r2SCAN+rVV10 with HSE06 band edges run on tetragonal In (101) on a tetragonal BaWO4 (101) substrate, coincidence cell 3 (remark: this method failed a lab check: a barrier's change between two metals on one substrate) finished: ΦBn = 2.00 eV, ΦBp = 4.21 eV
r2SCAN+rVV10 with HSE06 band edges run on cubic Ti3AlC (111) on a SiO2 (101) (I-42d) substrate (remark: this method failed a lab check: a barrier's change between two metals on one substrate) finished: ΦBn = 2.66 eV, ΦBp = 5.17 eV
r2SCAN+rVV10 with HSE06 band edges run on orthorhombic PtSi (100) on a cubic InAs (110) substrate (remark: this method failed a lab check: a barrier's change between two metals on one substrate) finished: ΦBn = -0.20 eV, ΦBp = 0.49 eV
r2SCAN with HSE06 band edges run on Ti4P3/6H-SiC (000-1) Schottky junction (remark: this method failed its lab check) finished: ΦBn = 0.97 eV, ΦBp = 1.94 eV
r2SCAN+rVV10 with HSE06 band edges run on 1L-α-In2Se3 (tetrahedral In down) contacted by Ru (11-20) (remark: the sheet didn't stay whole; this method failed a lab check: a barrier's change between two contacts, against spectra) finished: ΦBn = 0.21 eV, ΦBp = 1.328 eV
r2SCAN+rVV10 with HSE06 band edges run on Ti(0001) on Li2O(110) (antifluorite structure) finished: ΦBn = 2.23 eV
r2SCAN+rVV10 with HSE06 band edges run on orthorhombic TiSi (210) on an orthorhombic Mg2SiO4 (010) substrate (remark: this method failed a lab check: a barrier's change between two metals on one substrate) finished: ΦBn = 2.41 eV, ΦBp = 4.37 eV
r2SCAN with HSE06 band edges run on LaZn/c-BN (110) Schottky junction (remark: this method failed its lab check) finished: ΦBn = 2.44 eV, ΦBp = 3.34 eV
r2SCAN with hybrid band edges run on La0.7Sc0.3O1.5/InGaAs2 interface (remark: a learned potential made the glass; this method failed its lab check) finished: conduction band offset (barrier for electrons) = 2.641 eV, valence band offset (barrier for holes) = 2.011 eV
r2SCAN+rVV10 with HSE06 band edges run on cubic Ir (111) on a rhombohedral B6P (10-11) substrate, coincidence cell 2 (remark: this method failed a lab check: a barrier's change between two metals on one substrate) finished: ΦBn = 1.74 eV, ΦBp = 1.46 eV
r2SCAN with HSE06 band edges run on Ni3Si/AlSb (001) Schottky junction (remark: this method failed its lab check) finished: ΦBn = 1.05 eV, ΦBp = 0.52 eV
r2SCAN with HSE06 band edges run on Y3Au2/CdSe (0001) Schottky junction (remark: this method failed its lab check) finished: ΦBn = -0.42 eV, ΦBp = 1.83 eV
r2SCAN with HSE06 band edges run on VIr3/InAs (100) Schottky junction (remark: this method failed its lab check) finished: ΦBn = -0.57 eV, ΦBp = 0.82 eV
r2SCAN+rVV10 with HSE06 band edges run on Pnma Ni2Si(100) on P61 In2Se3(10-10) (remark: this method failed a lab check: a barrier's change between two metals on one substrate) finished: ΦBn = 0.544 eV, ΦBp = 1.32 eV
r2SCAN with HSE06 band edges run on Ta5Si3/Si (111) Schottky junction, with In segregation (remark: this method failed its lab check) finished: ΦBn = 0.55 eV, ΦBp = 0.57 eV
r2SCAN+rVV10 with HSE06 band edges run on TaN (10-10) (P-62m) on an orthorhombic Li3PO4 (100) substrate (remark: this method failed a lab check: a barrier's change between two metals on one substrate) finished: ΦBn = 2.65 eV, ΦBp = 5.32 eV